[DFT (r2SCAN)] Ti₅Mo₄Zn (P4/mmm): perceptual lightness L* = 77, CIELAB a* = 1, b* (CIELAB color) = -1, C* (CIELAB color) = 1